LaIrO3 in Pnma, #62, F_i by r²SCAN (remark: may include the filling of a band) → Eb of one added F atom 1.14 eV